{"compound": "C23H27N3O3S", "space_group": "P1", "method": "r2SCAN+rVV10 shifted to the HSE06 gap", "photon energy at which the direct absorption coefficient reaches 10 μm⁻¹ [eV]": 2.07}
{"compound": "Ra2SmBiO6", "space_group": "Fm-3m", "method": "r2SCAN shifted to the HSE06 gap", "photon energy at which the direct absorption coefficient reaches 10 μm⁻¹ [eV]": 4.43, "optical absorption coefficient for vertical transitions at a wavelength of 589 nm [per μm]": 0.00, "theoretical maximum power conversion efficiency of a 0.5 μm thick solar cell from direct absorption [%]": 0.0}